First-principles data

2H-InAs
functional: DFT (PBE)
unit cell volume: 117.6 Å³
number of atoms in the cell: 4
volume per atom: 29.41 Å³

O2 V1 (C2/m, No. 12)
functional: r2SCAN meta-GGA
unit cell volume (18 atoms): 184.4 Å³